{"formula": "Bi4O4Se3", "sg": "Amm2, #38", "xc": "r²SCAN", "barrier height for polarisation switching, upper bound [meV/atom]": 4.6, "upper limit on the depth of the polar energy well [meV/atom]": 4.6, "intrinsic coercive field Ec (upper bound) [MV/cm]": 2.7, "energy of the nonpolar reference structure relative to the polar phase [meV/atom]": 4.6}
{"formula": "Na3Sr3GaAs4", "sg": "P63mc", "xc": "r²SCAN+rVV10", "barrier height for polarisation switching, upper bound [meV/atom]": 54.8, "upper limit on the depth of the polar energy well [meV/atom]": 54.8, "energy of the nonpolar reference structure relative to the polar phase [meV/atom]": 54.8}
{"formula": "V2Te2O9", "sg": "Fdd2", "xc": "r²SCAN", "barrier height for polarisation switching, upper bound [meV/atom]": 281, "upper limit on the depth of the polar energy well [meV/atom]": 281, "intrinsic coercive field Ec (upper bound) [MV/cm]": 53.7, "energy of the nonpolar reference structure relative to the polar phase [meV/atom]": 281}
{"formula": "KAl2(PO4)2F·4H2O", "sg": "Pba2, #32", "xc": "r²SCAN+rVV10", "barrier height for polarisation switching, upper bound [meV/atom]": 567, "upper limit on the depth of the polar energy well [meV/atom]": 147, "intrinsic coercive field Ec (upper bound) [MV/cm]": 410, "energy of the nonpolar reference structure relative to the polar phase [meV/atom]": 147}